First-principles data

tetragonal Al<sub>4</sub>AgLa<sub>5</sub> in P4/mmm, No. 123 was studied in r2SCAN (remark: metallic, and in good metals electrons carry most of the heat), where its bulk over shear modulus equals 1.92, its longitudinal sound speed equals 3.97 km/s, its transverse sound speed equals 2.20 km/s, its mean sound speed equals 2.45 km/s, its Debye temperature equals 241 K and its minimum lattice thermal conductivity equals 0.51 W/(m K). Within PBEsol, Cr5Pb in Cmmm (remark: doubtful) is found to have a magnetic moment of 0.3 μB/atom. A P vacancy defect in monoclinic Al<sub>2</sub>Sr<sub>3</sub>P<sub>4</sub> in C2/c, No. 15 (Wyck. 8f, x/a = 0.16, y/b = 0.08, z/c = 0.58) was studied in r2SCAN with HSE06 band edges, where its emission width at 300 K (hole capture at charge 0) equals 0.36 eV. tetragonal TaAg<sub>2</sub>LaBa<sub>2</sub>O<sub>8</sub> in P4/mmm, No. 123 was studied in r2SCAN, where its elastic constant (C11) equals 303 GPa, its elastic constant (C12) equals 99.4 GPa, its elastic constant (C13) equals 60.9 GPa, its elastic constant (C33) equals 139 GPa, its elastic constant (C44) equals 33.1 GPa and its elastic constant (C66) equals 72.4 GPa. Within r2SCAN, tetragonal Sc<sub>2</sub>Y<sub>2</sub>Si<sub>2</sub>O in I4/mmm, No. 139 is found to have an absorption of a small sphere in water (400 to 700 nm) of 17 μm²/μm³ and an absorption of a small sphere in water (700 to 1350 nm) of 6.4 μm²/μm³. Within HISS, monoclinic BiSbTe<sub>3</sub> in C2/m, No. 12 is found to have a calculated band gap of 0.9 eV. orthorhombic VNb<sub>3</sub> in Cmcm, No. 63 was studied in BEEF-vdW, where its volume equals 17 Å³/atom. Within r2SCAN, AlZr6N4 in Cmcm is found to have a volume of 14 Å³/atom. triclinic Zn<sub>2</sub>P<sub>2</sub>S<sub>6</sub> in P-1, No. 2 was studied in r2SCAN+rVV10, where its volume equals 21 Å³/atom. monoclinic TaP<sub>2</sub> in C2/m, No. 12 was studied in r2SCAN (remark: metallic, and in good metals electrons carry most of the heat), where its bulk over shear modulus equals 1.41, its longitudinal sound speed equals 6.30 km/s, its transverse sound speed equals 3.81 km/s, its mean sound speed equals 4.21 km/s, its Debye temperature equals 498 K and its minimum lattice thermal conductivity equals 1.2 W/(m K). Within MACE-MPA-0 (machine-learned potential), tetragonal SnAg<sub>4</sub>Sb in P4mm, No. 99 is found to have a lowest optical phonon at the zone centre (negative if imaginary) of 46.30 cm⁻¹. tetragonal Lu<sub>4</sub>PbSe<sub>3</sub> in I4/mmm, No. 139 was studied in r2SCAN+rVV10, where its volume equals 24 Å³/atom.